| Formula | Space group | System | Theory | δ$_{IS}$ (Sn, rel. to CaSnO$_{3}$ or SnO$_{2}$) [mm/s] | Nuclear quadrupole splitting of Sn [mm/s] | V$_{zz}$ at the Sn nucleus [×10²¹ V/m²] | η$_{Q}$(Sn) |
|---|---|---|---|---|---|---|---|
| SrCa$_{2}$SnBr$_{8}$ | No. 10 | 119Sn nuclear gamma resonance (NGR) spectrum | r2SCAN+rVV10 | 4.26 | -0.17 | 1.96 | 0.34 |
| Ba$_{2}$Pd$_{4}$SnGe$_{3}$ | No. 115 | 119Sn nuclear gamma resonance (NGR) spectrum | r2SCAN meta-GGA | 2.04 | 1.44 | -17.3 | 0.00 |
| Rb$_{2}$Np$_{2}$SnSe$_{6}$ | No. 12 | 119Sn nuclear gamma resonance (NGR) spectrum | r2SCAN+rVV10 | 3.86 | 0.15 | -1.75 | 0.37 |
| Cs$_{3}$Cu$_{2}$SnBr$_{9}$ | No. 164 | 119Sn nuclear gamma resonance (NGR) spectrum | r2SCAN+rVV10 | 2.46 | -0.03 | 0.41 | 0.00 |